Computed values

- Ruddlesden–Popper Ti<sub>2</sub>Sr<sub>3</sub>O<sub>7</sub> (space group I4/mmm), K replacing Sr (K<sub>Sr</sub>): the study of a defect (r2SCAN, against HSE06's band edges) defect formation energy for a midgap Fermi level, minimized over the allowed atomic chemical potentials 0.43 eV
- PtRhLaSb<sub>2</sub> (space group P4/nmm): DFT-r2SCAN La 5d electron count per atom (filled states) 2.1, occupied La 5d band center relative to the Fermi level -2.57 eV, La 4f electron count per atom (filled states) 0.2, occupied La 4f band center relative to the Fermi level -1.80 eV, Pt 5d electron count per atom (filled states) 9.0, occupied Pt 5d band center relative to the Fermi level -4.03 eV
- Mo<sub>2</sub>SeS<sub>3</sub> (space group P3m1), neutral Se vacancy (V<sub>Se</sub>), Se-rich conditions: r2SCAN+rVV10 unrelaxed defect formation energy 2.86 eV, total moment difference (final − initial) 0.0 μ_B
- In<sub>2</sub>Sc<sub>2</sub>As<sub>3</sub>F<sub>3</sub> (space group C2): evGW0@r2SCAN strong-absorption edge at α = 10 × 10⁴ cm⁻¹ 1.925 eV, reflectance R at λ = 589 nm 35.23 %, n(589 nm) 3.778, k (589 nm) 0.711, n(193 nm) 1.382, k (193 nm) 1.541
- Ti2Fe3Zn (space group P63/mmc): DFT-r2SCAN electric field gradient V<sub>zz</sub> at Ti -0.72 ×10²¹ V/m², electric field gradient asymmetry η at the titanium nucleus 0.00, size of the Ti NMR quadrupolar coupling C<sub>Q</sub> 4.29 MHz, highest NQR transition frequency for Ti 0.920 MHz, electric field gradient V<sub>zz</sub> at Fe -5.88 ×10²¹ V/m², electric field gradient asymmetry η at the iron nucleus 0.38
- InYSTe (space group R3m): N12-SX calculated E<sub>g</sub>^dir 2.921 eV, hole conductivity effective mass (directional harmonic mean) 0.363 m_0
- NiZn<sub>2</sub>TeO<sub>6</sub> (space group C2/c): r2SCAN+U electron effective mass along a direction 9° from [100] 0.24 m_0, electron effective mass along b 0.26 m_0, effective electron mass at 9° to the ab-plane normal 0.32 m_0
- Sn<sub>3</sub>S<sub>2</sub>Se<sub>4</sub> (space group P-3m1), P-3m1 chemical order, 17% hetero-pairs: rev-vdW-DF2 energy relative to the P-3m1 ordering with 33% unlike pairs -0.108 meV per atom